Within DD-r²SCANH, Hg substituting for Ag in AuAgC4N4 [P2/c] (1 in 4) is found to have a theoretical gap between the highest occupied and lowest unoccupied levels of 3.177 eV, a net spin magnetic moment per cell of 1 μB and a maximum local spin moment of 0.341 μB.